DFT results

## Cu2Sn2SrTh in P-3m1
r2SCAN results
unit cell volume: 151.9 Å³
number of formula units Z: 1
volume per atom: 25.31 Å³

## B1 lead telluride
revTPSS results
volume of the unit cell: 275.1 Å³
number of formula units Z: 4

## Ni5Pd4 in I4/mmm
r2SCAN results
unit-cell volume (Z = 2): 227.6 Å³

## CsLiTeBr4Cl2 in C2
r2SCAN results
cell volume: 664.7 Å³
number of atoms in the cell: 18

## Se4Sn2Zr in Pbam
r²SCAN+rVV10 results
volume of the unit cell: 399.0 Å³
number of atoms in the cell: 14
volume per atom: 28.50 Å³

## AlGa2InP3Sb in Pm
MACE-MPA-0+D3(BJ) (machine-learned potential) results
cell volume: 188.3 Å³
number of formula units Z: 1

## AgAu2Pt3 in C2
r2SCAN results
unit-cell volume: 195.2 Å³
number of atoms in the cell: 12
volume per atom: 16.27 Å³

## SrTi2B2O7 in R32
PET-OMat-S (machine-learned potential) results
cell volume (hexagonal axes, Z = 3): 581.9 Å³

## antiperovskite Ca3OSn
PBEsol results
unit cell volume (5 atoms): 109.2 Å³

## CdHgS3Zn in P3m1
PBEsol results
unit cell volume: 138.5 Å³
number of atoms in the cell: 6

## GaMnSe3 in Pnma
r2SCAN results
cell volume: 491.0 Å³
number of formula units Z: 4

## HfInIr2 in Fm-3m
r2SCAN results
unit cell volume (16 atoms): 272.0 Å³